Calculated properties

CaGe2NbO7 [C2] | r2SCAN | mean phonon frequency ⟨ω⟩ for Ca atoms 207 1/cm | mean phonon frequency ⟨ω⟩ for Ge atoms 298 1/cm | mean phonon frequency ⟨ω⟩ for Nb atoms 233 1/cm | mean phonon frequency ⟨ω⟩ for O atoms 452 1/cm
film of Fdd2 Sr3P4 (110) on Fd-3m Ge (100) | r2SCAN+rVV10 with HSE06 band edges | valence band step from Ge to Sr3P4 -0.884 eV | conduction band step from Ge to Sr3P4 -0.0538 eV
europium gadolinium vanadium oxide Eu3GdV4O16 [C222] | r2SCAN | μ_0M_s 0.38 T
magnesium zinc telluride MgZn4Te5 [I-4] | G0W0@r2SCAN (with r2SCAN's spin-orbit coupling added) | smallest direct bandgap in single-shot GW (G₀W₀) with spin–orbit effects 2.48 eV | theoretical direct QP gap minus fundamental QP gap (G_0W_0, SOC included) 0.00 eV
zinc aluminum chromium sulfide ZnAlCrS4 [Imma] | r2SCAN + SOC | magnetic anisotropy constant K 0.039 MJ/m³ | MCA energy 0.030 meV per magnetic atom
TiNb2C2 [R-3m], (01-15) surface | r2SCAN | surface energy σ 2.25 J/m^2
nickel iron rhodium oxide Ni2FeRhO6 [R3], at 300 K | r2SCAN+U | phonon frequency below which 50% of the heat is carried for a grain size of 100 nm 111 1/cm | phonon frequency below which 90% of the heat is carried for a grain size of 100 nm 228 1/cm
barium niobium fluoride BaNbF7 [P2_1/m], free holes | r2SCAN + SOC (remark: The holes are so heavy that they may hop rather than move in bands, which the calculation assumes) | Seebeck coefficient α for a doping density of 1e+18/cm³ at 900 K 871 μV/K | Seebeck coefficient α for a doping density of 1e+19/cm³ at 900 K 672 μV/K | Seebeck coefficient α for a doping density of 1e+20/cm³ at 900 K 474 μV/K | Seebeck coefficient α for a doping density of 1e+21/cm³ at 900 K 276 μV/K
cesium nickel sulfide Cs2Ni3S4 [P6_3/mmc], N replacing S, site 4e at 0 0 0.15 | r2SCAN+rVV10 with HSE06 band edges | ε(1+/0) − Ev 0.47 eV | donor ionization energy (1+/0) 1.91 eV | acceptor ionization energy (0/1−) 1.43 eV | Ec − ε(0/1−) 0.95 eV
CaZnO2 [I41/amd] | LDA (remark: doubtful: it includes the strain energy of another functional's geometry) | E_form -2.37 eV per atom
NaCaSiO3(OH) [P2_1], O vacancy, site 2a at 0.29 0.69 0.29 | HSE06 (remark: further charges may be stable) | ε(2+/0) − Ev 2.26 eV | Ec − ε(2+/0) 4.03 eV
PrRuO3 [Pnma] | r2SCAN | energy separation to the next valence band of the same spin 0.00 eV
hafnium cobalt germanide HfCoGe2 [P4/nmm] | r2SCAN | maximum local magnetic moment 0.90 μ_B | μ_0M_s 0.00 T | magnitude of the spin polarization at the Fermi level 0.00 % | magnetic energy difference ΔE = E_other − EFM (lowest-energy other order) -11 meV per magnetic atom
potassium cerium bromide KCeBr3 [C2/m] | r2SCAN+U | E_form -2.00 eV per atom
Nb4NiSi [P4/mcc] | r2SCAN | 450 nm reflectance 54 % | 550 nm reflectance 60 % | 633 nm reflectance 59 % | 650 nm reflectance 60 %
La(HCO2)3 [R3m] | DD-r2SCANH with spin-orbit coupling | excess of the smallest direct bandgap over the fundamental bandgap at the DD-r2SCANH level 0.09 eV
NbVO5 [P4/nmm], (001) surface, ending in O over Nb and 4 O, from the bulk band edges | HSE06 | surface EA 6.61 eV
baddeleyite (ZrO2), Al–Si defect pair (Al_Zr–Si_Zr) | PBE0 | acceptor ionization energy (0/1−) 1.42 eV
(Y0.625Sc0.375)2O3 [Ia-3], random solid solution | HSE06 | theoretical energy gap including spin-orbit interaction 5.78 eV | theoretical Eg^dir 5.84 eV
AlB2-type ZrB2, -3% uniaxial strain along [1-100], other dimensions held | PET-OMat-S (machine-learned potential) | total energy per atom referenced to zero strain 16.76 meV per atom | uniaxial stress σ (positive in tension) -17.89 GPa
MgCu7O8 [Cm] | r2SCAN | D(E) averaged from about 0.4 eV below to about 0.4 eV above EF 1.012 states/eV per atom
indium bismuth selenide In2BiSe [R-3m] | HSE06 (remark: doubtful: it includes the strain energy of another functional's geometry) | energy relative to the ordered C2/m structure 41.82 meV per atom
K4NiSb2S8 [P-1] | HISS+SOC | theoretical Eg 3.49 eV
cesium potassium magnesium chloride CsKMgCl4 [P2_1/m] | r2SCAN+rVV10 | ΔE_hull 55 meV per atom | cohesive energy of the solid 3.53 eV per atom | mass density 2.63 g/cm³